{"compound": "EuAgIn", "space_group": "Imm2", "method": "DFT-r2SCAN", "energy above hull [meV/atom]": 0.0, "cohesive energy [eV/atom]": 2.96, "states at Fermi level [per eV per atom]": 0.72, "unenhanced Sommerfeld coefficient [mJ/(mol K²)]": 5.10, "density [g/cm³]": 7.93}
{"compound": "Cu4NiSe4", "space_group": "I-42m", "method": "DFT-r2SCAN", "energy above hull [meV/atom]": 48, "cohesive energy [eV/atom]": 3.56, "states at Fermi level [per eV per atom]": 0.59, "unenhanced Sommerfeld coefficient [mJ/(mol K²)]": 12.51, "density [g/cm³]": 6.20}
{"compound": "InTiSe2", "space_group": "R3m", "method": "DFT-r2SCAN", "energy above hull [meV/atom]": 61, "cohesive energy [eV/atom]": 4.00, "states at Fermi level [per eV per atom]": 0.58, "unenhanced Sommerfeld coefficient [mJ/(mol K²)]": 5.44, "density [g/cm³]": 5.69}
{"compound": "MgRhBi", "space_group": "F4̄3m", "method": "DFT-r2SCAN", "energy above hull [meV/atom]": 34, "cohesive energy [eV/atom]": 3.49, "states at Fermi level [per eV per atom]": 0.59, "unenhanced Sommerfeld coefficient [mJ/(mol K²)]": 4.14, "density [g/cm³]": 8.70, "formation energy with spin-orbit coupling [eV/atom]": -0.295}
{"compound": "Ti₅Cu", "space_group": "P6̄2m", "method": "DFT-r2SCAN", "energy above hull [meV/atom]": 132, "cohesive energy [eV/atom]": 4.48, "states at Fermi level [per eV per atom]": 1.12, "unenhanced Sommerfeld coefficient [mJ/(mol K²)]": 15.84, "density [g/cm³]": 5.16}
{"compound": "La₃Ni₄Cu₂", "space_group": "C2/m", "method": "DFT-r2SCAN", "energy above hull [meV/atom]": 23, "cohesive energy [eV/atom]": 4.47, "states at Fermi level [per eV per atom]": 0.64, "unenhanced Sommerfeld coefficient [mJ/(mol K²)]": 13.68, "density [g/cm³]": 7.34}
{"compound": "Ti₆Si₂S", "space_group": "P6̄2m", "method": "DFT-r2SCAN", "energy above hull [meV/atom]": 2, "cohesive energy [eV/atom]": 5.37, "states at Fermi level [per eV per atom]": 0.65, "unenhanced Sommerfeld coefficient [mJ/(mol K²)]": 13.77, "density [g/cm³]": 4.60}
{"compound": "PtRhO₂", "space_group": "R3̄m", "method": "DFT-r2SCAN", "energy above hull [meV/atom]": 4, "cohesive energy [eV/atom]": 4.91, "states at Fermi level [per eV per atom]": 0.09, "unenhanced Sommerfeld coefficient [mJ/(mol K²)]": 0.88, "density [g/cm³]": 11.54, "formation energy with spin-orbit coupling [eV/atom]": -0.710}
{"compound": "EuNiIn₄", "space_group": "Cmcm", "method": "DFT-r2SCAN", "energy above hull [meV/atom]": 0.0, "cohesive energy [eV/atom]": 3.17, "states at Fermi level [per eV per atom]": 0.39, "unenhanced Sommerfeld coefficient [mJ/(mol K²)]": 5.52, "density [g/cm³]": 8.17}
{"compound": "SrSbAs", "space_group": "Pm", "method": "r2SCAN+rVV10", "energy above hull [meV/atom]": 37, "cohesive energy [eV/atom]": 3.45, "states at Fermi level [per eV per atom]": 0.014, "unenhanced Sommerfeld coefficient [mJ/(mol K²)]": 0.09, "density [g/cm³]": 5.47, "formation energy with spin-orbit coupling [eV/atom]": -0.849}
{"compound": "Sc₃As", "space_group": "Cmcm", "method": "DFT-r2SCAN", "energy above hull [meV/atom]": 1, "cohesive energy [eV/atom]": 4.57, "states at Fermi level [per eV per atom]": 0.75, "unenhanced Sommerfeld coefficient [mJ/(mol K²)]": 7.12, "density [g/cm³]": 4.04}
{"compound": "La₃Zn₄In₇", "space_group": "C2/m", "method": "DFT-r2SCAN", "energy above hull [meV/atom]": 43, "cohesive energy [eV/atom]": 2.96, "states at Fermi level [per eV per atom]": 0.40, "unenhanced Sommerfeld coefficient [mJ/(mol K²)]": 13.2, "density [g/cm³]": 7.35}
{"compound": "LaPd₆P₄", "space_group": "P6̄m2", "method": "DFT-r2SCAN", "energy above hull [meV/atom]": 125, "cohesive energy [eV/atom]": 4.49, "states at Fermi level [per eV per atom]": 0.41, "unenhanced Sommerfeld coefficient [mJ/(mol K²)]": 10.7, "density [g/cm³]": 8.56}
{"compound": "Nb3AsS3", "space_group": "P63/m", "method": "DFT-r2SCAN", "energy above hull [meV/atom]": 55, "cohesive energy [eV/atom]": 5.56, "states at Fermi level [per eV per atom]": 0.32, "unenhanced Sommerfeld coefficient [mJ/(mol K²)]": 5.25, "density [g/cm³]": 5.26}
{"compound": "YIr₂Al₂", "space_group": "P4/nmm", "method": "DFT-r2SCAN", "energy above hull [meV/atom]": 35, "cohesive energy [eV/atom]": 6.10, "states at Fermi level [per eV per atom]": 0.41, "unenhanced Sommerfeld coefficient [mJ/(mol K²)]": 4.85, "density [g/cm³]": 9.82, "formation energy with spin-orbit coupling [eV/atom]": -0.971}
{"compound": "YNi9In2", "space_group": "P4/mbm", "method": "DFT-r2SCAN", "energy above hull [meV/atom]": 4, "cohesive energy [eV/atom]": 4.45, "states at Fermi level [per eV per atom]": 0.76, "unenhanced Sommerfeld coefficient [mJ/(mol K²)]": 21.5, "density [g/cm³]": 8.75}
{"compound": "Hf₈C₄N", "space_group": "R3̄m", "method": "DFT-r2SCAN", "energy above hull [meV/atom]": 10, "cohesive energy [eV/atom]": 7.65, "states at Fermi level [per eV per atom]": 0.34, "unenhanced Sommerfeld coefficient [mJ/(mol K²)]": 10.5, "density [g/cm³]": 12.69, "formation energy with spin-orbit coupling [eV/atom]": -1.022}
{"compound": "Sc4CuAl", "space_group": "Cm", "method": "DFT-r2SCAN", "energy above hull [meV/atom]": 76, "cohesive energy [eV/atom]": 4.15, "states at Fermi level [per eV per atom]": 0.59, "unenhanced Sommerfeld coefficient [mJ/(mol K²)]": 8.28, "density [g/cm³]": 3.55}
{"compound": "Pd₂AgSb₂", "space_group": "C2/m", "method": "DFT-r2SCAN", "energy above hull [meV/atom]": 96, "cohesive energy [eV/atom]": 3.48, "states at Fermi level [per eV per atom]": 0.34, "unenhanced Sommerfeld coefficient [mJ/(mol K²)]": 3.95, "density [g/cm³]": 9.19, "formation energy with spin-orbit coupling [eV/atom]": -0.241}
{"compound": "La₄Cu", "space_group": "I4/m", "method": "DFT-r2SCAN", "energy above hull [meV/atom]": 5, "cohesive energy [eV/atom]": 3.99, "states at Fermi level [per eV per atom]": 1.00, "unenhanced Sommerfeld coefficient [mJ/(mol K²)]": 11.80, "density [g/cm³]": 6.29}
{"compound": "HfZrZn", "space_group": "Fmmm", "method": "DFT-r2SCAN", "energy above hull [meV/atom]": 35, "cohesive energy [eV/atom]": 4.69, "states at Fermi level [per eV per atom]": 0.77, "unenhanced Sommerfeld coefficient [mJ/(mol K²)]": 5.43, "density [g/cm³]": 9.46, "formation energy with spin-orbit coupling [eV/atom]": -0.181}
{"compound": "NbMo8", "space_group": "I4/mmm", "method": "DFT-r2SCAN", "energy above hull [meV/atom]": 2, "cohesive energy [eV/atom]": 5.76, "states at Fermi level [per eV per atom]": 0.45, "unenhanced Sommerfeld coefficient [mJ/(mol K²)]": 9.45, "density [g/cm³]": 9.99}
{"compound": "TlHfH₂Cl₈", "space_group": "C2/m", "method": "r2SCAN+rVV10", "energy above hull [meV/atom]": 64, "cohesive energy [eV/atom]": 3.34, "states at Fermi level [per eV per atom]": 0.13, "unenhanced Sommerfeld coefficient [mJ/(mol K²)]": 3.7, "density [g/cm³]": 3.74, "formation energy with spin-orbit coupling [eV/atom]": -1.313}
{"compound": "Sc6Ag2Al", "space_group": "Immm", "method": "DFT-r2SCAN", "energy above hull [meV/atom]": 73, "cohesive energy [eV/atom]": 3.90, "states at Fermi level [per eV per atom]": 0.81, "unenhanced Sommerfeld coefficient [mJ/(mol K²)]": 17.10, "density [g/cm³]": 4.28}